Sr2Pd4In5 (space group Fmmm, no. 69) / r2SCAN / plasma frequency ω_p: 4.41 eV / root-mean-square Fermi velocity: 5.92 ×10⁵ m/s / λ × ρ_0: 16.4 ×10⁻¹⁶ Ω m² / plasma frequency along the direction where it is lowest: 3.86 eV / largest principal plasma frequency: 4.86 eV / product of bulk resistivity and mean free path (ρ_0λ) along the optimal axis: 14.2 ×10⁻¹⁶ Ω m²
RbAg2AsS4 (space group I222, no. 23) / r²SCAN+rVV10 / effective mass of electrons: 0.54 m0